[r2SCAN+rVV10] C28H26N4O10S2 (space group P-1, no. 2): VB1–VB2 splitting = 0.08 eV